Computed values

When the (10$\bar{1}$1) facet of Ti$_{2}$AlN (space group P6$_{3}$/mmc, #194) (terminated by a half layer of N, with Al beneath) is calculated with DFT (r2SCAN), the vacuum work function is 4.16 eV.
We ran mBEEF on the (311) surface of RuRh3 (space group Pm-3m) (9.1 Å film) and found that its vacuum work function is 4.82 eV.
We ran r²SCAN+rVV10 on the (210) facet of PtS-type PtO and found that its vacuum work function is 5.83 eV.
We ran r²SCAN+rVV10 on the (0001) facet of InZr$_{2}$AsTe$_{2}$ (space group P$\bar{3}$m1, #164) and found that its vacuum work function is 3.57 eV.
We ran DFT (r2SCAN) on the (110) facet of antiperovskite Fe$_{3}$NiN (terminated by 2 Fe, with FeNiN beneath) and found that its vacuum work function is 3.95 eV.
We ran DFT-PBEsol on the (010) facet of PtNi$_{2}$Ag$_{3}$O$_{6}$ (space group C2/m, #12) (film thickness 4.5 Å) and found that its vacuum work function is 4.94 eV.
When the (110) facet of MgHf$_{3}$N$_{4}$ (space group Pm$\bar{3}$m, #221) (terminated by a half layer of Hf$_{2}$N$_{2}$, with MgHfN$_{2}$ beneath) is calculated with DFT (r2SCAN), the vacuum work function is 2.07 eV.
We ran DFT (r2SCAN) on the (110) facet of Zr$_{2}$Ni$_{7}$ (space group C2/m, #12) (terminated by a half layer of Ni, with Zr, Ni and Ni beneath) and found that its vacuum work function is 3.38 eV.
When the (110) facet of MoNi$_{2}$Al (space group P4/mmm, #123) (film thickness 7.6 Å) is calculated with DFT-PBEsol, the vacuum work function is 4.60 eV.
We ran DFT (r2SCAN) on the (11-24) surface of LaCuSi (space group P63/mmc) and found that its vacuum work function is 3.22 eV.
When the (110) surface of Mg3Y4Ru2 (space group P2/m) (13.6 Å film) is calculated with hybrid DFT (HSE06), the vacuum work function is 3.13 eV.
We ran DFT (r2SCAN) on the (011) surface of LiEu2IrO6 (space group P21/c) (ending in half a plane of Li over O) and found that its vacuum work function is 3.68 eV.
When the (10$\bar{1}$0) facet of Nb$_{4}$W$_{3}$Mo$_{2}$ (space group P$\bar{3}$m1, #164) (film thickness 7.8 Å) is calculated with r²SCAN+SOC, the vacuum work function is 3.96 eV.
We ran DFT (r2SCAN) on the (001) facet of Tm$_{3}$ZnN (space group Pnma, #62) and found that its vacuum work function is 2.61 eV.
When the (010) facet of CrNiAs$_{2}$ (space group Pnnm, #58) (terminated by 2 As, with Ni beneath) is calculated with DFT (r2SCAN), the vacuum work function is 4.99 eV.
We ran DFT (r2SCAN) on the (001) facet of CaFe$_{2}$Si$_{2}$ (space group I4/mmm, #139) (terminated by a half layer of Ca, with Si beneath) and found that its vacuum work function is 2.16 eV.
When the (11-20) surface of LaMo6S8 (space group R-3) is calculated with DFT (r2SCAN), the vacuum work function is 5.19 eV.
When the (105) surface of SrRh2As2 (space group I4/mmm) is calculated with DFT (r2SCAN), the vacuum work function is 3.27 eV.
We ran DFT (r2SCAN) on the (100) facet of ThCo$_{2}$Sn$_{2}$ (space group P4/nmm, #129) (ThCo$_{2}$Sn$_{2}$-terminated, with ThCo$_{2}$Sn$_{2}$ beneath) and found that its vacuum work function is 4.18 eV.
When the (101) facet of L10 PdAg is calculated with DFT (r2SCAN), the vacuum work function is 4.84 eV.
We ran DFT (r2SCAN) on the (10-11) surface of TiTa2Co9 (space group P-3m1) and found that its vacuum work function is 4.54 eV.
We ran DFT (r2SCAN) on the (010) facet of La$_{3}$Ni (space group Pnma, #62) and found that its vacuum work function is 2.70 eV.
We ran r²SCAN+rVV10 on the (010) facet of BaCaZn (space group Cmcm, #63) and found that its vacuum work function is 2.41 eV.
We ran DFT (r2SCAN) on the (012) facet of PaHfCo$_{2}$ (space group P2$_{1}$/m, #11) (spin polarisation off) and found that its vacuum work function is 3.77 eV.
When the (110) facet of CuMn$_{2}$O$_{4}$ (space group I4$_{1}$/amd, #141) (terminated by a half layer of Cu, with 2 O beneath) is calculated with DFT (r2SCAN), the vacuum work function is 4.93 eV.
When the (001) facet of Mg$_{5}$Pd$_{6}$Si (space group Cmmm, #65) (terminated by 3 Pd, with Mg$_{2}$Si beneath) is calculated with DFT (r2SCAN), the vacuum work function is 4.55 eV.
When the (001) facet of TbNiGe$_{2}$ (space group Cmcm, #63) (spin polarisation off) is calculated with DFT (r2SCAN), the vacuum work function is 4.12 eV.
When a sheet of RhNi3Se8 (space group P-3m1) (1 layer) is calculated with rVV10, the vacuum work function is 5.45 eV.
We ran DFT (r2SCAN) on the (101) facet of MnP-type RhSb (Sb-terminated, with Rh$_{2}$Sb beneath) and found that its vacuum work function is 4.84 eV.
When the (001) surface of IrAl4Ge (space group I41/amd) (ending in IrGe over 4 Al) is calculated with DFT (r2SCAN), the vacuum work function is 4.66 eV.
We ran DFT (r2SCAN) on the (001) facet of ScRh$_{2}$Ge (space group I4/mmm, #139) (terminated by a half layer of Rh, with ScGe beneath) and found that its vacuum work function is 4.26 eV.
When the (010) facet of HgSnBi$_{2}$ (space group Pmmn, #59) is calculated with r²SCAN+rVV10, the vacuum work function is 4.22 eV.